Simulation summary

compound	symmetry	method	result
Ta4WB4	Immm	DFT (PBE)	cell volume V (Z = 2) 214.4 Å³; volume per atom 11.91 Å³
pyrite-type palladium disulfide	-	DFT (PBEsol)	conventional cell volume (Z = 4) 200.3 Å³